When AuIn2 with Zn on 3 of 7 Au sites and Sn on 4 of 14 In sites is calculated with r2SCAN, the relative volume change upon formation from the pure elements is 3.32 %, the formation energy (E_form) is -0.146 eV/atom and the E(compound) − E(competing phases) is 0.032 eV/atom.
When C4HfNb3 (Pm-3m) is calculated with r2SCAN, the hull distance is 12 meV/atom, the atomisation energy per atom is 7.76 eV per atom, the N(E_F) is 0.31 per eV per atom, the bare Sommerfeld coefficient is 5.92 mJ/(mol K²), the volumetric mass density is 9.10 g/cm^3 and the DFT+SOC formation energy is -0.749 eV per atom.
When Au4CuTi (Amm2) (1 + 1 superlattice) is calculated with PBEsol+DMFT, the electronic specific heat coefficient is 22.104 mJ/(mol K²).
When NPbTi2 (R-3m) is calculated with PBEsol+DMFT, the electronic specific heat coefficient is 6.264 mJ/(mol K²).
We ran PBEsol+DMFT on H2V2O5 (C2/m) (-1.2% biaxial strain in the (001) plane) and found that its electronic specific heat coefficient is 45.459 mJ/(mol K²).
We ran r2SCAN on Cu11Sb3 co-doped with Au (11 of 22 Cu sites) and Pb (3 of 6 Sb sites) (remark: it fails the test of stability) and found that its relative volume change upon formation from the pure elements is -1.74 %, its formation energy (E_form) is 0.0374 eV/atom and its E(compound) − E(competing phases) is 0.094 eV/atom.
When BaCaSi (Pnma) is calculated with r2SCAN, the heat capacity at constant volume (50 K) is 29.4 J/(mol K), the heat capacity at constant volume (100 K) is 53.7 J/(mol K), the heat capacity at constant volume (200 K) is 68.1 J/(mol K), the heat capacity at constant volume (298 K) is 71.7 J/(mol K), the heat capacity at constant volume (600 K) is 74.1 J/(mol K) and the heat capacity at constant volume (1000 K) is 74.4 J/(mol K).
We ran PET-OMat, harmonic, on a structure that the potential relaxed and DFT didn't on B2Ca7 (P4/mmm) and found that its first phononic band gap edge ratio from a machine-learned interatomic potential (upper/lower, 1 when there is no gap) is 1.08, its MLIP zero-point energy E_ZPE is 43.7 meV/atom and its vibrational entropy at 298 K from a machine-learning potential is 311.4 J/(mol K).
We ran r2SCAN on LaZn2Si2 (P4/nmm) and found that its hull distance is 60 meV/atom, its atomisation energy per atom is 3.68 eV per atom, its N(E_F) is 0.25 per eV per atom, its bare Sommerfeld coefficient is 2.90 mJ/(mol K²) and its volumetric mass density is 5.77 g/cm^3.
When Ca3In2Pd2 (Pbcm) is calculated with r2SCAN, the hull distance is 0.0 meV/atom, the atomisation energy per atom is 3.47 eV per atom, the N(E_F) is 0.42 per eV per atom, the bare Sommerfeld coefficient is 6.93 mJ/(mol K²) and the volumetric mass density is 5.32 g/cm^3.
We ran r2SCAN on Ba2GeIrPd (P4/nmm) and found that its hull distance is 49 meV/atom, its atomisation energy per atom is 4.43 eV per atom, its N(E_F) is 0.31 per eV per atom, its bare Sommerfeld coefficient is 3.65 mJ/(mol K²), its volumetric mass density is 7.35 g/cm^3 and its DFT+SOC formation energy is -0.577 eV per atom.
When Cu3MnPt2 (Fddd) is calculated with r2SCAN, the hull distance is 72 meV/atom, the atomisation energy per atom is 4.67 eV per atom, the N(E_F) is 0.33 per eV per atom, the bare Sommerfeld coefficient is 4.62 mJ/(mol K²), the volumetric mass density is 13.2 g/cm^3 and the DFT+SOC formation energy is -0.273 eV per atom.